According to r2SCAN, Pd4Cu2Ag [R-3m] has a modulus of elasticity in shear of 51.0 GPa, a modulus of elasticity of 138 GPa, a Poisson's ratio σ of 0.36, a calculated density of 10.9 g cm⁻³, a K of 163 GPa and a universal anisotropy index A^U of 0.25.
According to r2SCAN, Ta2CrB2 [P4/mbm] has a modulus of elasticity in shear of 223 GPa, a modulus of elasticity of 535 GPa, a Poisson's ratio σ of 0.20, a calculated density of 12.8 g cm⁻³, a K of 296 GPa and a universal anisotropy index A^U of 0.07.
According to r²SCAN+rVV10, C5H8N4O3 [P2_1] has a modulus of elasticity in shear of 6.1 GPa, a modulus of elasticity of 16.2 GPa, a Poisson's ratio σ of 0.33, a calculated density of 1.61 g cm⁻³, a K of 14.6 GPa and a universal anisotropy index A^U of 2.5.
According to r2SCAN, MgRu4Si3 [Im-3m] has a modulus of elasticity in shear of 137 GPa and a modulus of elasticity of 347 GPa.
According to r²SCAN+rVV10, ordered ScSe0.25S0.75 [Cmmm] has a modulus of elasticity in shear of 57 GPa and a modulus of elasticity of 145 GPa.
At the r²SCAN+rVV10 level, Ca3GeSe4 [Pmm2] shows a modulus of elasticity in shear of 32.9 GPa, a modulus of elasticity of 81.4 GPa, a Poisson's ratio σ of 0.24, a calculated density of 4.19 g cm⁻³, a K of 51.7 GPa and a universal anisotropy index A^U of 0.63.
At the r²SCAN+rVV10 level, LaMnSe3 [P2_1/c] shows a modulus of elasticity in shear of 20.3 GPa, a modulus of elasticity of 53.3 GPa, a Poisson's ratio σ of 0.31, a calculated density of 5.40 g cm⁻³, a K of 43.9 GPa and a universal anisotropy index A^U of 0.98.
According to r2SCAN, LiCoAs [P4/nmm] has a modulus of elasticity in shear of 39 GPa and a modulus of elasticity of 96 GPa.